{"formula": "Sr2YCoO6", "sg": "I4/mmm", "xc": "r²SCAN+U", "formation energy [eV per atom]": -2.50}
{"formula": "C6H6B2O4F2", "sg": "P-1", "xc": "r²SCAN+rVV10", "formation energy [eV per atom]": -0.95}
{"formula": "Sr4YTi5O15", "sg": "C2/m", "xc": "r²SCAN+U", "formation energy [eV per atom]": -3.45}
{"formula": "manganese iron silicide (MnFeSi2)", "sg": "P4/mmm, tetragonal", "xc": "r2SCAN", "formation energy [eV per atom]": -0.21}
{"formula": "CrTe16Se7O56", "sg": "Cm, monoclinic", "xc": "HSE06+D3", "formation energy [eV per atom]": -0.87}
{"formula": "Hg3SbAs2P3", "sg": "Cm, monoclinic", "xc": "vdW-DF3-opt2", "remark": "doubtful: it includes the strain energy of another functional's geometry", "formation energy [eV per atom]": 0.09}
{"formula": "Mn5Si3-type Zr5Si3", "sg": "P6_3/mcm, hexagonal", "xc": "revPBE", "formation energy [eV per atom]": -0.82, "lab value": "formation enthalpy = -613 kJ/mol"}
{"formula": "RbYTlInI6", "sg": "R3, rhombohedral", "xc": "PBEsol", "formation energy [eV per atom]": -1.25}